Calculated properties

According to r2SCAN, Pb4CdS2Se3 (space group #166) has a cell volume V (hexagonal axes) of 808.4 Å³, a number of formula units Z of 3 and a volume per atom of 26.95 Å³. According to r2SCAN+SOC, Hf3Zn2In (space group P4/mmm) has a cell volume V of 113.1 Å³ and a number of formula units Z of 1. According to MACE-MPA-0 (machine-learned potential), NiPtGeSi (space group #6) has a unit-cell volume of 115.7 Å³ and a number of formula units Z of 2. At the r2SCAN level, NaMo2O5 (space group P-1) shows a unit cell volume of 381.4 Å³, a number of formula units Z of 4 and a volume per atom of 11.92 Å³. According to r2SCAN+rVV10, Au3Sn (space group #59) has a unit cell volume of 150.1 Å³ and a number of formula units Z of 2. At the PBEsol level, KNa2Ag2Cl5 (space group #139) shows a unit-cell volume of 451.0 Å³ and a number of atoms in the cell of 20. At the rVV10 level, ThZn2 (space group P6/mmm) shows a cell volume V of 66.04 Å³ and a number of atoms in the cell of 3. According to PBEsol, CuAgHgSnSe4 (space group #82) has a conventional cell volume of 410.6 Å³ and a number of formula units Z of 2.